[BLYP] MgTiIrZn [F-43m]: unit-cell volume = 252.4 Å³, number of formula units Z = 4, volume per atom = 15.78 Å³
[r²SCAN] Ti2CoAu [P2_1/m]: unit cell volume (8 atoms) = 121.3 Å³
[r²SCAN+rVV10] Ba3Sr4O7 [Immm]: unit cell volume = 525.3 Å³, number of formula units Z = 2
[r²SCAN+U] NiCr3O6 [Ia-3]: unit cell volume = 787.2 Å³, number of atoms in the cell = 80
[LAK] AgSnBi [P-43m]: conventional cell volume = 363.9 Å³, number of atoms in the cell = 12
[r²SCAN+SOC] VTiRh6 [P4/mmm]: volume of the unit cell = 109.5 Å³, number of atoms in the cell = 8
[PET-OMAD-S (machine-learned potential)] Rb2K2BeAsP [R3m]: volume of the conventional unit cell (hexagonal axes) = 722.8 Å³, number of formula units Z = 3
[HSE] LuHfNS2 [P2_1/c]: unit-cell volume = 354.0 Å³, number of formula units Z = 4